Simulation summary

Formula & Space group & Functional & Shortfall of the RPA's cohesive energy [eV per atom] \\
\hline
MgSiO3 & Pbcn & derived from diffusion Monte Carlo on cohesion (with LDA's fixed nodes) and from the RPA on formation and cohesion (on r2SCAN's orbitals) & 0.30 \\
P$_{2}$Se$_{5}$ (diphosphorus pentaselenide) & Fdd2, no. 43 & derived from diffusion Monte Carlo on cohesion (with LDA's fixed nodes) and from the RPA on formation and cohesion (on r2SCAN's orbitals) & 0.10 \\
alpha-PbO2-type calcium dichloride & - & derived from diffusion Monte Carlo on cohesion (with LDA's fixed nodes) and from the RPA on formation and cohesion (on r2SCAN's orbitals) & 0.28 \\
CaMgTe2 & R-3m & derived from diffusion Monte Carlo on cohesion (with LDA's fixed nodes) and from the RPA on formation and cohesion (on r2SCAN's orbitals) & 0.28 \\